First-principles data

r²SCAN predicts that Ba2CuAgN (P4/mmm) (remark: doubtful: two programs disagree under PBEsol) has an average distance from the Cu site to its 2 nearest neighbors of 1.865 Å.